First-principles data

Task: estimate the r2SCAN result for RhAu2Zn3 [P4/mmm].
Answer: formation energy -0.32 eV/atom

Q: What does rev-vdW-DF2 give for PbC2O4 [#15] ((010) biaxial strain, ε = +0.8%) (remark: doubtful)?
A: The hole mass (harmonic mean over directions) is 1.760 m_e.

Task: estimate the r2SCAN+rVV10 result for BiGaBa2As [#11].
Answer: resistivity times mean free path along worst axis 337 ×10⁻¹⁶ Ω m²

Task: estimate the r2SCAN result for Nb2Cu3O8 [#2] (at 300 kelvin).
Answer: cubic forces at classical thermal displacements percent of harmonic 16, four phonon percent of heat carrying phonons scattering 7 and tunnelling percent of conductivity 6

Q: What does r2SCAN+rVV10 give for Au2CuCs2 (010) [#64]?
A: The surface energy is 0.19 J/m2.

Task: estimate the an optimally tuned hybrid (PBE-based, with a spin-orbit correction) result for GaInO3 [#161].
Answer: theoretical excess of the least direct gap over the band gap, by the optimally tuned hybrid 0.07 eV

Q: What does r2SCAN shifted to the HSE06 gap give for HgCuRa2O4 [#123]?
A: The refractive index at long wavelengths is 2.18, the electronic permittivity is 4.77, the refractive index at 589 nm is 2.42, the birefringence at long wavelengths is 0.047, the birefringence at 589 nm is 0.278 and the onset of direct absorption at 1 per μm is 2.73 eV.

Q: What does r2SCAN give for Sr2AlSn2 [Ibam]?
A: The interband ε2 (3 eV) is 13 and the interband ε2 (5 eV) is 5.7.

Task: estimate the r2SCAN result for CuBaO2 [#63].
Answer: elastic constant (C44) 31.7 GPa, elastic constant (C55) 13.6 GPa and elastic constant (C66) 35.3 GPa

Task: estimate the r2SCAN result for AgTi3C [#221].
Answer: elastic constant (C11) 352 GPa, elastic constant (C12) 71.0 GPa and elastic constant (C44) 101 GPa

Q: What does r2SCAN+D3(BJ) give for NSe2O [#2]?
A: The formation energy is 0.24 eV/atom.

Q: What does r2SCAN give for Fe3VScLu (201) [#198]?
A: The work function is 3.30 eV.